Cd3Hf2SnO9 (P3m1, no. 156) / MACE-MPA-0 (machine-learned potential) / unit cell volume (15 atoms): 207.4 Å³
Mg2In4AlZnSn4 (I222, no. 23) / PBEsol / unit cell volume: 583.8 Å³ / number of formula units Z: 2
ScRuSn (I4/mmm, no. 139) / r²SCAN / unit cell volume (Z = 4): 244.3 Å³ / volume per atom: 20.36 Å³
GaB2As3 (P3m1) / PBEsol / unit cell volume (6 atoms): 98.50 Å³
LiCa3VO5 (C2, no. 5) / r²SCAN+U / unit cell volume: 488.4 Å³ / number of formula units Z: 4
CuPt-ordered Ga2PAs (R3m, no. 160) / PBEsol / unit cell volume (hexagonal axes): 256.1 Å³ / number of formula units Z: 3
Sc2BiS (R-3m, no. 166) / vdW-DF3-opt1 / unit cell volume (hexagonal axes): 254.9 Å³ / number of atoms in the cell: 12
PtNiSi2 (Pmn21, no. 31) / PBEsol / unit cell volume: 107.4 Å³ / number of formula units Z: 2
FeRhPtNi (Pmmm, no. 47) / PBEsol / unit cell volume: 51.51 Å³ / number of formula units Z: 1 / volume per atom: 12.88 Å³
Zn2Mo3O8 (P63mc, no. 186) / HSEsol / unit cell volume (Z = 2): 277.7 Å³
MgAu2Sn (P4/mmm, no. 123) / SevenNet-l3i5 (machine-learned potential) / unit cell volume (Z = 1): 80.11 Å³ / volume per atom: 20.03 Å³
CsRbAu2O4 (Amm2, no. 38) / optPBE-vdW / unit cell volume: 379.0 Å³ / number of atoms in the cell: 16